r2SCAN+rVV10 run on tetragonal LiReO₂F₄ in P4̄2₁m finished: average Li Bader charge = 0.93 e, average Re Bader charge = 3.22 e, average O Bader charge = -0.69 e, average F Bader charge = -0.69 e
HSE06 run on RbTi5Se8 in C2/m finished: magnitude of the largest Ti magnetic moment within atomic spheres = 0.81 μ_B
PBEsol run on tetragonal AgCuHgSiS₄ in I4̄ finished: softest optical mode frequency at q = 0 (negative if unstable) = 32.92 cm^-1
r²SCAN run on NpAmO5 in C2/c finished: electron m* (∥ c) = 1.4 m_0, me* along b = 2.3 m_0
r2SCAN+rVV10 run on orthorhombic Sr₂ZnP₂ in Cmc2₁, at a temperature of 300 K finished: median speed of the phonons responsible for heat conduction along the hardest heat-flow direction = 2.0 km/s, median lifetime of phonons carrying heat along the worst-conducting direction = 5.0 ps
r2SCAN+rVV10 run on C8H8HoNO9 in P-1 finished: conduction-band effective mass = 4.00 m_0
r2SCAN+rVV10 run on Fm3̄m K₂S(110)/P3₂21 SiO₂(101̄0) interface finished: shortest interfacial contact distance = 2.04 angstrom, dipole-induced potential shift at the interface = -3.08 eV
r²SCAN run on orthorhombic Cu₂InGaSe₂S₂ in Fmm2, uniaxial strain ∥ [010]: -1.5% finished: volume = 21.3 Å³/atom
r2SCAN+rVV10 run on P6₃/mmc TiSe(101̄0)/P2₁/c ZrO₂(111̄) interface finished: shortest interfacial contact distance = 1.87 angstrom, dipole-induced potential shift at the interface = 0.111 eV
PET-OMat-S (machine-learned potential) run on hexagonal Zr₄C₂SbTe in P6̄m2 finished: B0 = 132 GPa
r²SCAN run on MgIn4 in I4/m finished: unscreened intraband plasma energy = 8.67 eV, smallest eigenvalue of the unscreened plasma frequency tensor = 8.61 eV, lowest bulk plasmon energy = 11.22 eV, plasmonic figure of merit −ε′/ε″ at 633 nm = 2.8, solar absorptivity of the opaque material = 10 %, daylight transmission at 10 nm thickness = 14 %
r²SCAN run on Zr4FeRu3 in P4/mmm finished: Fe-site Vzz = 0.35 ×10²¹ V/m², quadrupole asymmetry parameter for iron = 0.00
r²SCAN run on monoclinic Ba₂V₂O₇ in C2/m finished: αh = 6.92, average LO phonon energy = 44 meV
r²SCAN run on ScPd2Ga2Sn in P-3m1 finished: absorptive part of the interband relative permittivity at 3 eV = 9.0, absorptive part of the interband relative permittivity at 5 eV = 9.9
r2SCAN+rVV10 run on rhombohedral LaYAs₂ in R3̄m finished: CIELAB lightness = 65, CIELAB a* (+ red, − green) = 3, CIE 1976 b* coordinate = -1, C* = 3
r²SCAN run on trigonal K₃NaBe₂H₈ in P3̄m1 finished: E_hull = 11 meV/atom, crystal binding energy relative to isolated atoms = 2.49 eV/atom, D_calc = 1.45 g/cm^3
r²SCAN run on tetragonal IrAu₄Zn₅ in P4/mmm finished: Ir 5d projected DOS at the Fermi level (states/eV per Ir atom) = 0.34, Au 5d projected DOS at the Fermi level (states/eV per Au atom) = 0.058, Zn 3d projected DOS at the Fermi level (states/eV per Zn atom) = 0.008
HSE06 + spin-orbit coupling run on tetragonal Al₂GeTe in I4̄2d, hole transport finished: thermopower S with 1e+18 carriers/cm³ at 600 K = 574 μV/K, thermopower S with 1e+19 carriers/cm³ at 600 K = 380 μV/K, thermopower S with 1e+20 carriers/cm³ at 600 K = 208 μV/K, thermopower S with 1e+21 carriers/cm³ at 600 K = 84 μV/K
r²SCAN run on tetragonal Al₂S₃ finished: formation energy = -1.24 eV/atom; vs observed: Al2S3 (P61): formation enthalpy = -172.9 kcal/mol (298 K, combustion microbomb calorimetry)
PBEsol run on zinc-blende CdS in F-43m, -2% uniaxial strain along [110] finished: calculated direct gap Eg,dir = 0.913 eV; vs observed: unstrained CdS (sphalerite, F-43m): band gap = 2.4 eV
r2SCAN + spin-orbit coupling run on SrCaMgAs2 in Cmc21 finished: equilibrium electron-hole pair density of the undoped crystal at 600 K = 1.4e+14 per cm³, equilibrium electron-hole pair density of the undoped crystal at 900 K = 1.8e+16 per cm³
r²SCAN run on tetragonal Li₂Mg₂PdAuGa₂ in P4̄m2 finished: number of electrons in occupied 4p states per Ga atom = 3.1, centre of gravity of the occupied Ga 4p states with respect to the Fermi energy = -2.72 eV
PBEsol run on rhombohedral RuPt₃GeSi₃ in R3 finished: density of states N(E) averaged over approximately EF ± 0.2 eV = 0.389 states/eV per atom
HISS run on tetragonal Co₉B₂Ge₄ in I4̄2m, neutral O at an interstitial site (Oᵢ), 30-site supercell finished: density of states N(E) averaged over approximately EF ± 0.4 eV = 0.134 states/eV per atom, electron spin polarization in an energy window around EF = 40.94 %, net spin magnetisation per cell = 20.01 μ_B, maximum site-projected spin moment = 1.754 μ_B